Crystal, Space group, System, Method, Remark, Result
As2Sn2Te5, No. 164, -, LDA (VWN), doubtful: the gap is so narrow that the bands may be inverted, conduction-band effective mass 0.05 m₀
vacancy-ordered double perovskite cesium hexachloroplumbate(IV), -, -, evGW@r²SCAN, -, computed direct band gap 4.419 eV
CdMgSe2, No. 160, "missing selenium atom (VSe), at (0, 0, 0.88), Wyckoff 3a", DD-RSH-CAM, -, (0/2+) level relative to the valence band maximum 1.71 eV; (0/2+) level's depth below the conduction band minimum 1.31 eV
B3C4Lu4, No. 12, -, DFT-r2SCAN, -, "width of the hyperbolic energy window 0.00 eV; CIE 1976 a,b chroma 2; L* value 62.6; CIE a* 0.00; CIE 1976 colour parameter b* 2; minimum ħω_p over polarizations 2.24 eV"
Ir4La3Zn7, No. 12, -, DFT-r2SCAN, -, Bader volume averaged over La sites 20.7 Å^3; Bader volume averaged over Ir sites 24.4 Å^3; Bader volume averaged over Zn sites 14.8 Å^3
Ag2Au3CaMg, No. 5, -, DFT-PBEsol, -, ΔE_f -0.45 eV per atom
TiSn2PtS8, P2/m, "neutral S vacancy (next to 2 Sn and 1 Ti), 24-atom cell", HSE06+D3(BJ), "doubtful: the run may have ended in a false, metastable or unconverged electronic or spin state", electronic density of states near the Fermi level (within about 0.4 eV) 0.104 states/eV per atom
Ag3HfNaTe4, No. 215, -, DFT-HSE06, -, computed E_g^dir 2.97 eV; bandgap calculated with spin–orbit coupling (SOC) 2.33 eV
L21 Pd2SnTi, -, -, optB86b-vdW, -, ΔE_f -0.61 eV per atom
Al4S3Se3, No. 8, -0.5% axial strain in the [001] direction, r²SCAN+D3(BJ), -, min. optical phonon freq. at Γ (imag. as negative) 55.04 cm-1
Cu3Ni3Sc2, No. 155, -, DFT-PBEsol, -, electronic density of states near the Fermi level (within about 0.2 eV) 0.590 states/eV per atom
Be2Se3TeZn2, No. 160, -, DFT-PBEsol, -, C13 36.50 GPa; C33 138.6 GPa; C44 28.46 GPa; Hill-averaged Poisson ratio 0.281; longitudinal sound velocity v_l (polycrystalline) 4.639 km/s; S-wave velocity of the polycrystalline material 2.562 km/s